When ZrMnPd6 in P4/mmm is calculated with PET-OMat-S (machine-learned potential), the volume of the unit cell is 125.8 Å³ and the number of formula units Z is 1.
We ran DFT (r2SCAN) on Mn5FeCr6N12 in P4/mmm and found that its volume of the unit cell (24 atoms) is 217.0 Å³.
When Tl₂PdClBr₃ in Amm2 is calculated with r²SCAN+SOC, the volume of the unit cell is 470.0 Å³ and the number of formula units Z is 2.
When Na3Mg2SbS6 in C2/m is calculated with DFT (r2SCAN), the volume of the unit cell (Z = 2) is 482.2 Å³.